DFT results

According to DFT (r2SCAN), Ca3SiN3F in C2/c has a bandgap pressure coefficient αP of 44.0 meV/GPa, a calculated band gap volume deformation potential of -4.22 eV, a calculated dE_g^dir/d ln V of -4.92 eV and a modulus of hydrostatic compression of 96.0 GPa. According to DFT (r2SCAN), CuNbO3F in P-1 has a bandgap pressure coefficient αP of -5.8 meV/GPa, a calculated band gap volume deformation potential of 0.40 eV, a calculated dE_g^dir/d ln V of 0.40 eV, a d(log moment)/d(log volume) of 0.03 and a modulus of hydrostatic compression of 68.2 GPa. According to DFT (r2SCAN), β-K2CO3 in C2/c has a bandgap pressure coefficient αP of 171 meV/GPa, a calculated band gap volume deformation potential of -5.64 eV, a calculated dE_g^dir/d ln V of -5.64 eV and a modulus of hydrostatic compression of 33.0 GPa. At the DFT (r2SCAN) level, monoclinic CsIrO8S2 in #12 shows a bandgap pressure coefficient αP of 9.6 meV/GPa, a calculated band gap volume deformation potential of -0.32 eV, a calculated dE_g^dir/d ln V of -0.30 eV and a modulus of hydrostatic compression of 33.6 GPa. According to DFT (r2SCAN), Sr2TbRuO6 in P21/c (remark: 4f levels left out; 4f moments left out) has a bandgap pressure coefficient αP of -4.6 meV/GPa, a calculated band gap volume deformation potential of 0.69 eV, a calculated dE_g^dir/d ln V of 0.61 eV, a d(log moment)/d(log volume) of 0.11 and a modulus of hydrostatic compression of 151 GPa. According to DFT (r2SCAN), orthorhombic AlBa3F9 in #62 has a bandgap pressure coefficient αP of 86.7 meV/GPa, a calculated band gap volume deformation potential of -4.75 eV, a calculated dE_g^dir/d ln V of -4.75 eV and a modulus of hydrostatic compression of 54.8 GPa. According to DFT (r2SCAN), orthorhombic FHOZn in #62 has a bandgap pressure coefficient αP of 33.0 meV/GPa, a calculated band gap volume deformation potential of -2.50 eV, a calculated dE_g^dir/d ln V of -2.50 eV and a modulus of hydrostatic compression of 75.9 GPa. At the DFT (r2SCAN) level, tetragonal AgAlGeO4 in #82 shows a bandgap pressure coefficient αP of -18.2 meV/GPa, a calculated band gap volume deformation potential of 1.43 eV, a calculated dE_g^dir/d ln V of 0.36 eV and a modulus of hydrostatic compression of 78.5 GPa. At the DFT (r2SCAN) level, Ca2MnN3 in C2/c shows a bandgap pressure coefficient αP of 2.9 meV/GPa, a calculated band gap volume deformation potential of -0.28 eV, a calculated dE_g^dir/d ln V of -0.28 eV, a d(log moment)/d(log volume) of 0.27 and a modulus of hydrostatic compression of 98.0 GPa. At the DFT (r2SCAN) level, triclinic O12Te4V in #1 shows a bandgap pressure coefficient αP of 11.0 meV/GPa, a calculated band gap volume deformation potential of -0.62 eV, a calculated dE_g^dir/d ln V of -0.84 eV, a d(log moment)/d(log volume) of 0.07 and a modulus of hydrostatic compression of 56.9 GPa. At the r2SCAN+rVV10 level, β-ITe shows a bandgap pressure coefficient αP of -62.3 meV/GPa, a calculated band gap volume deformation potential of 0.90 eV, a calculated dE_g^dir/d ln V of -0.41 eV and a modulus of hydrostatic compression of 14.4 GPa. At the r2SCAN+rVV10 level, orthorhombic K2P3 in #69 shows a bandgap pressure coefficient αP of -26.2 meV/GPa, a calculated band gap volume deformation potential of 0.55 eV, a calculated dE_g^dir/d ln V of 0.55 eV and a modulus of hydrostatic compression of 20.9 GPa. At the r2SCAN+U level, pyroxene Ge2MnO6Sr shows a bandgap pressure coefficient αP of -11.5 meV/GPa, a calculated band gap volume deformation potential of 1.16 eV, a calculated dE_g^dir/d ln V of 1.16 eV, a d(log moment)/d(log volume) of 0.03 and a modulus of hydrostatic compression of 101 GPa. According to DFT (r2SCAN), orthorhombic O5Pb3 in #64 has a bandgap pressure coefficient αP of 28.0 meV/GPa, a calculated band gap volume deformation potential of -2.94 eV, a calculated dE_g^dir/d ln V of -2.95 eV and a modulus of hydrostatic compression of 105 GPa. According to DFT (r2SCAN), monoclinic O8SnW2 in #13 has a bandgap pressure coefficient αP of 30.3 meV/GPa, a calculated band gap volume deformation potential of -3.53 eV, a calculated dE_g^dir/d ln V of -3.16 eV and a modulus of hydrostatic compression of 116 GPa. At the DFT (r2SCAN) level, triclinic H14NaO24P8Sc3 in #2 shows a bandgap pressure coefficient αP of 40.6 meV/GPa, a calculated band gap volume deformation potential of -1.01 eV, a calculated dE_g^dir/d ln V of -1.01 eV and a modulus of hydrostatic compression of 24.9 GPa.